[r²SCAN+rVV10] Re(0001) [P63/mmc] on top of GeO2(10-10) [P3121], lattice match 2: shortest distance across = 2.13 Å
[r²SCAN+rVV10 shifted to the HSE06 gap] Cl5PbTl3 (space group P41, No. 76): refractive index at long wavelengths = 2.18, electronic permittivity = 4.73, refractive index at 589 nm = 2.27, birefringence at long wavelengths = 0.012, birefringence at 589 nm = 0.016, Abbe number = 18